Simulation summary

* monoclinic ordered TlGaSe0.5Te0.25S1.25 (Pm): GGA-PBEsol cell volume V 391.7 Å³, number of atoms in the cell 16
* Mn2Fe2CoNi3 (P4mm): MEAM (force field) unit cell volume (8 atoms) 92.38 Å³, volume per atom 11.55 Å³